Computed values

Task: estimate the DFT-r2SCAN result for AuCu3-type NpGa3.
Answer: lowest plasmon energy 14.48 eV, plasmonic quality factor −ε_1/ε_2 at 633 nm 0.14, solar energy absorption of an opaque layer 36 %, daylight transmittance of a 10 nm film 13 % and average imaginary part of the interband relative permittivity (800–2500 nm) 42